Computed values

Q: What does PBEsol+DMFT give for ZrCrN in P4/nmm?
A: The electronic heat capacity coefficient γ is 5.928 mJ/(mol K²).

Q: What does DFT-r2SCAN give for ScPd$_5$S in P4/mmm?
A: The energy above hull is 71 meV/atom, the cohesive energy is 4.56 eV/atom, the states at Fermi level is 0.55 per eV per atom, the unenhanced Sommerfeld coefficient is 9.10 mJ/(mol K²) and the density is 9.22 g/cm³.

Q: What does DFT-r2SCAN give for TiNiAl2 in Cmcm?
A: The lowest optical phonon at the zone centre (negative if imaginary) is 161.7 cm⁻¹, the mean linear thermal expansion coefficient at 300 K is 9.424 10⁻⁶/K, the mean Grüneisen parameter at 300 K is 1.534, the heat capacity at constant pressure at 300 K is 90.00 J/(mol K) and the entropy at 298.15 K is 95.72 J/(mol K).

Q: What does DFT-r2SCAN give for Ag2ZnSiS4 in Pc?
A: The volume at 300 K is 21.07 Å³/atom, the density at 300 K is 4.31 g/cm³, the static bulk modulus is 67 GPa, the bulk modulus at 0 K is 65 GPa, the bulk modulus at 300 K is 64 GPa and the heat capacity at constant pressure at 300 K is 179.2 J/(mol K).
Experimentally, it has a density of 4.366 g/cm³ (monoclinic, calculated from X-ray cell).